Computed values

formula & symmetry & method & remark & result \\
\hline
tetragonal TlCu2Se2 & I4/mmm & r²SCAN+rVV10 & - & cell volume V 206.7 Å³; number of formula units Z 2 \\
orthorhombic LiNH2 & Fddd & DFT-HSE06 & - & cell volume V 517.8 Å³; number of atoms in the cell 64; volume per atom 8.090 Å³ \\
Ho2S3 & R-3c & r²SCAN+rVV10 & - & cell volume V (hexagonal axes) 738.3 Å³; number of atoms in the cell 30 \\
monoclinic Fe2CoSi & C2/m & DFT-r2SCAN & - & cell volume V 89.62 Å³; number of atoms in the cell 8 \\
alpha-MnTe & - & DFT-r2SCAN & - & cell volume V (Z = 2) 97.90 Å³ \\
cubic Li2ZnGe & F-43m & DFT-r2SCAN & - & cell volume V 226.9 Å³; number of atoms in the cell 16; volume per atom 14.18 Å³ \\
tetragonal Ta4N5 & I4/m & r²SCAN+rVV10 & - & cell volume V (Z = 2) 199.6 Å³ \\
trigonal Li2AgF3 & P-3m1 & WC & - & cell volume V (Z = 1) 60.43 Å³ \\
orthorhombic ScAgSTe & Pmm2 & AM05 & - & cell volume V 90.53 Å³; number of formula units Z 1; volume per atom 22.63 Å³ \\
monoclinic Ni2NbPO7 & Cm & DFT-HSE06 & not the ground state & cell volume V 261.6 Å³; number of atoms in the cell 22 \\
orthorhombic Ni4GeP & Pnma & DFT-r2SCAN & - & cell volume V 273.1 Å³; number of formula units Z 4; volume per atom 11.38 Å³ \\
hexagonal BI3 & P6_3/m & HSE06+D3 & - & cell volume V 290.6 Å³; number of formula units Z 2 \\
tetragonal Ga3P2As & P-4m2 & PET-OMat-S (machine-learned potential) & - & cell volume V (Z = 2) 261.6 Å³ \\
rhombohedral InMgSb & R3m & DFT-r2SCAN & - & cell volume V (hexagonal axes) 497.3 Å³; number of atoms in the cell 18; volume per atom 27.63 Å³ \\
GaAlAsSb & P3m1 & DFT-PBEsol & - & cell volume V (4 atoms) 103.9 Å³ \\
rhombohedral Ti2Al3Co3 & R-3m & EAM (force field) & - & cell volume V (hexagonal axes, Z = 6) 703.4 Å³ \\
CrB-type YSi & - & DFT-PBEsol & - & cell volume V (8 atoms) 168.5 Å³ \\
monoclinic SnPbF2Br2 & Pm & DFT (LDA) & - & cell volume V (Z = 1) 146.3 Å³; volume per atom 24.39 Å³ \\
B6N5Sb & Cm & GFN1-xTB (tight binding) & - & cell volume V 188.1 Å³; number of formula units Z 2; volume per atom 7.838 Å³ \\
orthorhombic Ca5MgPd6 & Immm & DFT-r2SCAN & - & cell volume V 493.0 Å³; number of formula units Z 2 \\
monoclinic SnGeSSe3 & P2_1/m & r²SCAN+D3(BJ) & - & cell volume V (12 atoms) 286.2 Å³ \\
rhombohedral ordered Ge0.2Si0.8C & R3m & GFN1-xTB (tight binding) & - & cell volume V (hexagonal axes, 30 atoms) 344.4 Å³ \\
trigonal SiO2 & P3_121 & PET-OMAD-S (machine-learned potential) & - & cell volume V (9 atoms) 116.0 Å³ \\
Ca3SeO6 & R-3 & SevenNet-l3i5 (machine-learned potential) & - & cell volume V (hexagonal axes, 30 atoms) 382.5 Å³ \\